First-principles data

At the r2SCAN meta-GGA level, PbNbO3 [Pm-3m] shows a unit-cell volume (5 atoms) of 66.85 Å³ and a volume per atom of 13.37 Å³.
According to AM05, HfGe2SiO8 [P3m1] has a unit-cell volume (12 atoms) of 266.9 Å³.
According to SevenNet-0 (machine-learned potential), In3YO6 [Pm, monoclinic] has a unit-cell volume of 259.1 Å³, a number of formula units Z of 2 and a volume per atom of 12.96 Å³.
At the Stillinger-Weber (force field) level, Zn2HgCd3Te5Se [Cm, monoclinic] shows a unit-cell volume of 742.0 Å³ and a number of formula units Z of 2.